Zn7O6S (P2_1, monoclinic), temperature: 300 by HSE06 => direction-averaged LTC in the isotopically pure limit at room temperature (phonon BTE at the HSE06 level) 19.87 W m-1 K-1, 4ph share of the total scattering rate of heat-carrying phonons at room temperature (HSE06 phonon BTE) 8.5 %, phonon mean free path at 50% cumulative lattice thermal conductivity at room temperature (BTE, HSE06) 202.8 nm